Simulation summary

(112) HfFeGa5 surface (P4/mmm, #123), terminated by 2 Ga, with HfFeGa beneath
functional: DFT (r2SCAN)
surface energy σ: 1.04 J m-2